FeF3 [I4/mcm] / r2SCAN+U / net magnetic moment: 0.00 μB per formula unit
HgCd3Se8 [No. 148] / r2SCAN+rVV10 / net magnetic moment: 0.00 μB per formula unit
TaPd5 [No. 12] / r2SCAN / net magnetic moment: 0.00 μB per formula unit
Cu2RuO5 [P2/m] / r2SCAN / net magnetic moment: 0.15 μB per formula unit